Calculated properties

At the rMS-RPBEl level, HfPt2S2Se4 (P3m1) (0.5 GPa) shows a calculated E_g of 0.26 eV.
According to r²SCAN, HfTi2TaN4 (Cmcm) has a bulk modulus B_0 of 298 GPa.
According to HSE06, CeCsF6K (P-31c) has a calculated E_g^dir of 5.53 eV, a calculated E_gap with SO coupling of 5.31 eV and a calculated SOC-corrected minimum direct gap of 5.31 eV.
According to r2SCAN+U, Fe3Ge2O8 (P21/c) has a highest phonon frequency ω_max of 856 1/cm, a highest zone-centre LO frequency of 853 1/cm, a centroid of the phonon DOS of 385 1/cm, a Θ_D from the first moment of the phonon DOS of 738 K, a max. phononic bandgap width of 45 1/cm and a zero-point energy (ZPE) of 71.6 meV/atom.
According to HSE06 + spin-orbit coupling, electrons in wurtzite CdO (P63mc) has a peak τ-scaled power factor σS²/τ at 300 K of 1.6 ×10¹⁰ W/(m K² s), a peak τ-scaled power factor σS²/τ at 600 K of 4.5 ×10¹⁰ W/(m K² s) and a peak τ-scaled power factor σS²/τ at 900 K of 8.1 ×10¹⁰ W/(m K² s).
According to r2SCAN+rVV10, C14H16Cu2I2N2S (P-1) has an energy above hull (E_hull) of 172 meV/atom, a cohesive energy per atom of 4.65 eV per atom, a density of 2.38 g cm⁻³ and a formation energy E_f calculated with spin–orbit coupling (SOC) of -0.077 eV per atom.
According to HSE06, AgP10 (P-1) has a calculated E_g of 1.66 eV.
At the r²SCAN level, B6Co22Sb (Fm-3m) shows a closest Co–B contact distance of 2.07 Å, a closest Co–Co contact distance of 2.26 Å and a closest Co–Sb contact distance of 2.57 Å.